[PBEsol+DMFT] GaCoGe (space group F4̄3m): electronic specific heat coefficient C_el/T = 5.538 mJ/(mol K²)
[PBEsol+DMFT] Mo₂NbO₈ (space group P3̄m1), in the CrMo₂O₈ lattice: electronic specific heat coefficient C_el/T = 14.27 mJ/(mol K²)
[PBEsol+DMFT] Pb₄Co₁₁Si (space group Pm3̄m): electronic specific heat coefficient C_el/T = 66.08 mJ/(mol K²)
[PBEsol+DMFT] Rh₂Zn (space group Fd3̄m): electronic specific heat coefficient C_el/T = 9.603 mJ/(mol K²)
[PBEsol+DMFT] Mn₃Nb₂Ti (space group P4/mmm), +1% [100] uniaxial strain, lateral dimensions fixed: electronic specific heat coefficient C_el/T = 20.766 mJ/(mol K²)
[PBEsol+DMFT] V₃Ta₂N₅ (space group P6̄m2): electronic specific heat coefficient C_el/T = 1.91 mJ/(mol K²)
[PBEsol+DMFT] NbTi₂CN₂(001) (space group I4/mmm), 12.8 Å thick film: electronic specific heat coefficient C_el/T = 5.124 mJ/(mol K²)
[PBEsol+DMFT] Ga₄Ru₃Fe (space group P4/mmm): electronic specific heat coefficient C_el/T = 48.552 mJ/(mol K²)